## zeta-FeZn13(100), terminated by Zn over 2 Zn
r2SCAN results
tensile surface stress τ averaged over in-plane directions: 2.5 N/m

## Ag2FeF6 (C2/m), (010) surface, ending in Ag over 2 F
r2SCAN results
tensile surface stress τ averaged over in-plane directions: 0.6 N/m

## BaAu2GeSe4 (I222), (010) surface, ending in 2 Se over BaAu2Ge
r²SCAN+rVV10 results
tensile surface stress τ averaged over in-plane directions: 0.7 N/m

## Mg3In (P63/mmc), (10-10) surface, ending in 2 Mg over MgIn
r2SCAN results
tensile surface stress τ averaged over in-plane directions: 1.2 N/m

## YPd2Ge(100) (No. 62), terminated by Y over Ge
r2SCAN results
tensile surface stress τ averaged over in-plane directions: 1.8 N/m

## Sc4NiPt2Zn (R-3m), (10-11) surface, ending in half a plane of Zn over Sc
r2SCAN results
tensile surface stress τ averaged over in-plane directions: 1.2 N/m

## ZrFeP (Pnma), (001) surface, ending in Fe over P
r2SCAN results
tensile surface stress τ averaged over in-plane directions: 0.9 N/m

## FeC6H2O4N2·2H2O(100) (No. 2), terminated by H (out of H2O) over HO (out of H2O) and O
r²SCAN+rVV10 results
tensile surface stress τ averaged over in-plane directions: 0.2 N/m

## tetragonal SrCuO2(100), terminated by half a layer of CuO over SrO
r2SCAN results
tensile surface stress τ averaged over in-plane directions: 2.3 N/m

## Cu2O(101) (No. 74), terminated by half a layer of Cu over Cu3O2
r2SCAN results
tensile surface stress τ averaged over in-plane directions: 1.1 N/m

## HfIn(101) (No. 123), terminated by HfIn over HfIn
r2SCAN results
tensile surface stress τ averaged over in-plane directions: 1.9 N/m

## NdCo2B2(001) (No. 139), terminated by half a layer of Nd over B
r2SCAN results
tensile surface stress τ averaged over in-plane directions: 1.6 N/m

## CuBe2GaSe4(101) (No. 121), terminated by half a layer of Cu over Se
r2SCAN results
tensile surface stress τ averaged over in-plane directions: -0.1 N/m

## Cu2Se3(130) (No. 43), terminated by Cu over Se
r2SCAN results
tensile surface stress τ averaged over in-plane directions: 0.5 N/m

## BaAuP(0001) (No. 194), terminated by half a layer of Ba over AuP
r²SCAN+rVV10 results
tensile surface stress τ averaged over in-plane directions: 0.7 N/m

## BaMg2Bi2(10-11) (No. 164), terminated by Mg over Bi
r²SCAN+rVV10 results
tensile surface stress τ averaged over in-plane directions: 0.2 N/m

## Li2MgBr4(201) (No. 65), terminated by Li2MgBr4 over Li2MgBr4
r2SCAN results
tensile surface stress τ averaged over in-plane directions: 0.4 N/m

## YbSb2S4(001) (No. 62), terminated by Sb over S and S
r2SCAN results
tensile surface stress τ averaged over in-plane directions: 0.4 N/m

## ScAu3(010) (No. 59), terminated by half a layer of Au over ScAu
r2SCAN results
tensile surface stress τ averaged over in-plane directions: 1.2 N/m

## Ba6TeSe2S3(100) (No. 12), terminated by Ba over BaSeS
r²SCAN+rVV10 results
tensile surface stress τ averaged over in-plane directions: 0.7 N/m

## Na2PdF4(100) (No. 14), terminated by Na over 2 F
r2SCAN results
tensile surface stress τ averaged over in-plane directions: -0.1 N/m

## SrCo2GeN(001) (No. 63), terminated by half a layer of SrGe over Co
r2SCAN results
tensile surface stress τ averaged over in-plane directions: 1.4 N/m

## HgCd4Se5(11-20) (No. 160), terminated by HgCd4Se5 over HgCd4Se5
r²SCAN+rVV10 results
tensile surface stress τ averaged over in-plane directions: 0.3 N/m

## Y2MgGe2(100) (No. 127), terminated by half a layer of Mg over Ge
r2SCAN results
tensile surface stress τ averaged over in-plane directions: 0.7 N/m

## Zr2Ag(001) (No. 139), terminated by half a layer of Ag over Zr
r2SCAN results
tensile surface stress τ averaged over in-plane directions: 1.8 N/m

## BaMn2P2(101) (No. 139), terminated by P over Mn
r2SCAN results
tensile surface stress τ averaged over in-plane directions: -0.2 N/m

## CaGa4(001) (No. 139), terminated by half a layer of Ca over Ga
r2SCAN results
tensile surface stress τ averaged over in-plane directions: 2.3 N/m

## Mn3GeC(111) (No. 221), terminated by half a layer of C over Mn3Ge
r2SCAN results
tensile surface stress τ averaged over in-plane directions: 1.5 N/m

## Cu2MoO4(001) (No. 70), terminated by Cu over 2 O
r2SCAN results
tensile surface stress τ averaged over in-plane directions: 0.2 N/m

## NiTi2S4(40-1) (No. 12), terminated by S over Ti
r2SCAN results
tensile surface stress τ averaged over in-plane directions: 1.5 N/m

## Np2Se5(100) (No. 137), terminated by Se over Np2Se3
r2SCAN results
tensile surface stress τ averaged over in-plane directions: 1.7 N/m

## B3 ZnO(110), terminated by ZnO over ZnO
r2SCAN results
tensile surface stress τ averaged over in-plane directions: -0.9 N/m